{"compound": "AgRbH2Cl4", "space_group": "I222", "method": "r²SCAN+rVV10", "first-neighbor distance r(H–Cl) [angstrom]": 1.56, "first-neighbor distance r(Ag–Cl) [angstrom]": 2.62, "first-neighbor distance r(Rb–Cl) [angstrom]": 3.28}
{"compound": "Au2SnBi", "space_group": "R3m", "method": "r²SCAN+rVV10", "real part of the dielectric function at 633 nm": -26, "ε_2 at 633 nm": 27}